Computed values

MgCd3Te4 (space group P-43m), Co on Mg's site, in the growth that favours it most; r2SCAN+rVV10 with HSE06 band edges; formation energy with the Fermi level at midgap: 0.49 eV
Ca2Ag3RuO6 (space group C2/m), calculated at 300 K; r²SCAN; phonon frequency below which 50% of the heat is carried for a grain size of 100 nm: 119 cm⁻¹; phonon frequency below which 90% of the heat is carried for a grain size of 100 nm: 241 cm⁻¹
SiOF2 (space group Pnna); HSE; calculated VBM–CBM gap: 8.41 eV
BaSr3H4N4 (space group Imm2); HSE; E_form: -0.67 eV per atom
ZrFeRhSi2 (space group I-4m2); r²SCAN; zirconium 4d density of states at the Fermi energy per eV per zirconium atom: 0.76; iron 3d density of states at the Fermi energy per eV per iron atom: 1.13; rhodium 4d density of states at the Fermi energy per eV per rhodium atom: 0.42; silicon 3p density of states at the Fermi energy per eV per silicon atom: 0.14
Ca2Mn(BO3)2 (space group P-1); r2SCAN+U; energy offset ΔE to the next same-spin valence band: 0.32 eV
Fe3B (space group I-42m), (001) biaxial strain, ε = +3%; PBEsol+DMFT; largest paramagnetic-state d-shell local moment at long times: 1.285 μ_B; max. d-shell μ_inst: 2.115 μ_B; mass enhancement m*/m: 2.609
WZ AlAs, point defect Al_As, in the growth regime where the defect forms most readily; r2SCAN with HSE06 band edges; formation energy at the VBM for charge state +3: 2.53 eV; formation energy at the VBM for charge state +2: 2.37 eV; formation energy at the VBM for charge state +1: 2.37 eV; formation energy at the VBM for charge state 0: 2.94 eV; formation energy at the VBM for charge state -1: 4.00 eV; formation energy at the VBM for charge state -2: 5.62 eV